Calculated properties

Sr$_{2}$ZnPtO$_{6}$ (space group R$\bar{3}$, #148) was studied in DFT-r2SCAN, where its electronic DOS at the Fermi energy equals 0.36 per eV per atom.
Within DFT-r2SCAN, Au$_{3}$In$_{2}$Ga$_{2}$ (space group C2/m, #12) is found to have an electronic DOS at the Fermi energy of 0.33 per eV per atom.